First-principles data

YVO4 (I41/amd), temperature: 300, mass of: Y, mass: 140.9 | Boltzmann equation in r2SCAN, with Y's mass set to 140.9 | average lattice thermal conductivity at 300 K (BTE, r2SCAN) with the atomic mass of one element changed: 8.30 W/m-K | maximum directional κL at 300 K from the r2SCAN phonon Boltzmann transport equation with one element's mass modified: 9.71 W/m-K | lattice thermal conductivity along the least conductive direction at 300 K (BTE, r2SCAN, one element's atomic mass modified): 7.60 W/m-K | ratio of maximum to minimum directional lattice thermal conductivity at 300 K from the Boltzmann transport equation with r2SCAN and an altered atomic mass for one element: 1.28 | direction-averaged κL at 300 K without isotope scattering (r2SCAN phonon BTE, modified atomic mass for one element): 8.31 W/m-K | mean fractional linewidth ⟨Γ/ω⟩ at T = 300 K from the phonon BTE (r2SCAN, one element assigned a different mass): 2.0 %